Computed values

Crystal	Space group	System	Method	Remark	Result
BiPd₂	P6̄2m	Ni on the Pd site (Ni_{Pd}) (13-fold site), 1 in 18	GGA-PBEsol	-	density of electronic states g(E) within roughly 0.4 eV on either side of the Fermi level 0.492 states/eV per atom
Sr2Sb2O5	Pnma	-	r²SCAN	-	C11 61.4 GPa; C12 29.8 GPa; C13 16.4 GPa; C22 141 GPa; C23 43.5 GPa; C33 97.3 GPa
Au₂CuPS₄	P1	-	r²SCAN	-	shear modulus μ 18.7 GPa; Young's modulus E 46.6 GPa; Poisson's ratio (μ) 0.25; mass density 6.26 g/cm^3; bulk modulus B 29.2 GPa; universal anisotropy 1.1
HfPt5	P2/m	-	MACE-MPA-0 (machine-learned potential)	-	highest Γ-point phonon frequency of the simulation cell 171.8 1/cm
BeGeAs₂	I4̄2d	O on the As site (O_{As}), in the growth that favours it most	r²SCAN with HSE06 band edges	-	midgap formation energy 3.84 eV
h-BN	P63/mmc	Ge on B's site	r²SCAN+rVV10 with HSE06 band edges	The perfect crystal gains by a distortion that a defect or a carrier set off in another calculation, so it is probably unstable at 0 K, and these numbers are for the undistorted form	FWHM at room temperature of the luminescence from electron capture by a centre of charge +1 0.69 eV
CuCsO₂	Cmcm	-	r²SCAN	-	5p orbital population per Cs atom (occupied states) 5.9; occupied Cs 5p band centre relative to the VBM -7.55 eV; 3d orbital population per Cu atom (occupied states) 9.0; occupied Cu 3d band centre relative to the VBM -3.12 eV; 2p orbital population per O atom (occupied states) 5.1; occupied O 2p band centre relative to the VBM -2.51 eV
Y7In2CN4	P-3m1	spin-orbit: if heavy	isotropic Eliashberg theory in r²SCAN	-	isotropic Eliashberg Tc 0.1 K
Ga₀.₆₂₅Mo₀.₃₇₅P	F4̄3m	random solid solution	r²SCAN	The cell didn't keep the structure that is given, since its atoms lie 0.36 Å (rms) from their sites, so its values are those of a distorted form	mixing energy 67.2 meV atom⁻¹; ΔH_mix/[x(1 − x)] 0.574 eV per shared site; mass density 4.64 g/cm^3; V/V_Vegard − 1 -2.1 %
CsCl(110) [Pm3̄m] covered by Mo₂C(010) [Pbcn]	-	-	r²SCAN+rVV10	this method failed a lab check: work of separation	work of separation per unit area 0.669 J/m^2
ZnAgY	C2/m	-	r²SCAN	-	bulk resistivity times mean free path along the axis where the product is largest 19.9 ×10⁻¹⁶ Ω m²
Au₂AgCa	Cmcm	-	r²SCAN	-	average Bader volume per Ca atom 12.3 Å3; average Bader volume per Ag atom 19.4 Å3; average Bader volume per Au atom 24.6 Å3